Calculated properties

Crystal	Symmetry	Theory	Remark	Result
Cl$_5$MnTl$_2$	Cm	r2SCAN+U+rVV10	-	mean local plus induced spin moment per Mn atom 4 μ_B
AgCrSe$_3$Sn	Cmcm	r2SCAN	-	mean local plus induced spin moment per Cr atom 3 μ_B
Ni$_3$ScVZr	R3m	r2SCAN	-	mean local plus induced spin moment per V atom 1.49 μ_B
FeRhS4	P21/c	r2SCAN	-	mean local plus induced spin moment per Fe atom 0.84 μ_B
Cl$_4$CoMg	P2/m	r2SCAN+U+rVV10	-	mean local plus induced spin moment per Co atom 3 μ_B
AlMg$_2$S$_8$Ti$_3$	R$\bar{3}$m	r2SCAN	-	mean local plus induced spin moment per Ti atom 1 μ_B
Y2FeAu	P4/mmm	r2SCAN	With all its spins parallel, the crystal lies 5.8 meV per spin above this order in r2SCAN, which is far less than in the model. So its spins don't follow the model, and none of these values can be relied on	mean local plus induced spin moment per Fe atom 2.04 μ_B
La5AuGe2	I4/mcm	r2SCAN	-	mean local plus induced spin moment per Ge atom 0.02 μ_B